{"formula": "Y9In3C2", "sg": "P-3m1, trigonal", "xc": "DFT (r2SCAN)", "mean Bader charge (Y) [e]": 1.41, "mean Bader charge (In) [e]": -2.40, "mean Bader charge (C) [e]": -2.42}
{"formula": "Ag4Zn3Al", "sg": "I4/mmm, tetragonal", "xc": "DFT (r2SCAN)", "mean Bader charge (Ag) [e]": -0.45, "mean Bader charge (Zn) [e]": 0.24, "mean Bader charge (Al) [e]": 1.09}
{"formula": "(20-21) α-titanium surface", "experimental value": "Ti (P63/mmc): work function 4.33 eV (clean surface in vacuum)", "xc": "DFT (r2SCAN)", "work function [eV]": 3.89}
{"formula": "AlMoO4", "sg": "C2/m, monoclinic", "case": "temperature: 300, mass of: Mo, mass: 183.8", "xc": "Boltzmann equation in r²SCAN, with Mo's mass set to 183.8", "share of the lattice thermal conductivity that is tunnelling between modes at 300 K by the Boltzmann equation in r2SCAN, with one element's mass changed [%]": 2.23, "share of the heat-carrying phonons' scattering that is by four-phonon collisions at 300 K by the Boltzmann equation in r2SCAN, with one element's mass changed [%]": 2.8, "free path beyond which half of the heat is carried at 300 K by the Boltzmann equation in r2SCAN, with one element's mass changed [nm]": 54.1, "lattice thermal conductivity along a at 300 K by the Boltzmann equation in r2SCAN, with one element's mass changed [W/(m K)]": 19.48, "lattice thermal conductivity along b at 300 K by the Boltzmann equation in r2SCAN, with one element's mass changed [W/(m K)]": 34.91, "lattice thermal conductivity along c at 300 K by the Boltzmann equation in r2SCAN, with one element's mass changed [W/(m K)]": 20.49}
{"formula": "tellurium trioxide (TeO3)", "sg": "C2/m, monoclinic", "xc": "r²SCAN and r²SCAN+rVV10", "highest polar longitudinal frequency [cm-1]": 726}
{"formula": "LuMnF7", "sg": "P2_1/m, monoclinic", "xc": "r²SCAN+U", "field gradient Vzz (Lu) [×10²¹ V/m²]": 19.6, "field gradient's asymmetry (Lu)": 0.33, "quadrupole coupling size (Lu) [MHz]": 1653, "highest NQR line (Lu) [MHz]": 350, "field gradient Vzz (Mn) [×10²¹ V/m²]": -2.39, "field gradient's asymmetry (Mn)": 0.08}
{"formula": "V5Mo2Al", "sg": "I4/mmm, tetragonal", "xc": "DFT (r2SCAN)", "shear modulus [GPa]": 84.4, "Young's modulus [GPa]": 223, "Poisson ratio": 0.32, "density [g/cm³]": 7.03, "hydrostatic bulk modulus [GPa]": 207, "universal anisotropy index": 0.01}
{"formula": "Pt0.75Pd0.25S", "sg": "P4_2/m, tetragonal", "case": "randomly mixed alloy", "xc": "DFT (r2SCAN)", "volume [Å³ per atom]": 17.3}
{"formula": "neodymium arsenate (NdAsO4)", "sg": "I4_1/a, tetragonal", "case": "hole carriers", "xc": "r²SCAN+SOC", "remark": "The holes are so heavy that they may hop rather than move in bands, which the calculation assumes", "Seebeck coefficient at 900 K (doping 1e+18 per cm³) [μV/K]": 898, "Seebeck coefficient at 900 K (doping 1e+19 per cm³) [μV/K]": 700, "Seebeck coefficient at 900 K (doping 1e+20 per cm³) [μV/K]": 501, "Seebeck coefficient at 900 K (doping 1e+21 per cm³) [μV/K]": 304}
{"formula": "CaLa3Mn4O12", "sg": "Pm, monoclinic", "experimental value": "La0.75Ca0.25MnO3 (alloy, orthorhombic, Pnma): saturation magnetisation 0.6364 T", "xc": "r²SCAN+U", "magnetisation [T]": 0.75, "spin polarisation at Fermi level [%]": 100}
{"formula": "Mg23Ga6", "sg": "Fm-3m, cubic", "xc": "DFT (r2SCAN)", "absorption of a small sphere in water (400 to 700 nm) [μm²/μm³]": 8.8, "absorption of a small sphere in water (700 to 1350 nm) [μm²/μm³]": 2.6}
{"formula": "cesium hexafluoroaurate (CsAuF6)", "sg": "R-3, rhombohedral", "case": "(11-20) slab, F termination above F and F, from the bulk band edges", "xc": "hybrid DFT (HSE06)", "surface electron affinity [eV]": 5.92}
{"formula": "MgSiAsP", "sg": "I2_12_12_1, orthorhombic", "case": "Mg vacancy (VMg), growth conditions giving the lowest defect formation energy", "xc": "r²SCAN with HSE06 band edges", "remark": "further charges may be stable", "formation energy with Fermi level in mid gap [eV]": 2.20}
{"formula": "TaSb3O8", "sg": "Pc, monoclinic", "xc": "DFT (r2SCAN)", "remark": "signs depend on the cell's orientation", "Pockels coefficient (r31) [pm/V]": -0.70, "Pockels coefficient (r33) [pm/V]": -0.68, "Pockels coefficient (r11) [pm/V]": 0.36, "Pockels coefficient (r21) [pm/V]": 0.22}
{"formula": "Zr2Rh2In", "sg": "P4/mbm, tetragonal", "xc": "DFT (r2SCAN)", "interband ε2 (0.5 eV)": 81, "interband ε2 (0.75 eV)": 58, "interband ε2 (1 eV)": 48, "interband ε2 (1.25 eV)": 34, "interband ε2 (1.5 eV)": 19, "interband ε2 (2 eV)": 21}
{"formula": "Sr2Rh3CuSn4", "sg": "P-4m2, tetragonal", "xc": "DFT (r2SCAN)", "reflectance (450 nm) [%]": 46, "reflectance (550 nm) [%]": 57, "reflectance (633 nm) [%]": 58, "reflectance (650 nm) [%]": 59}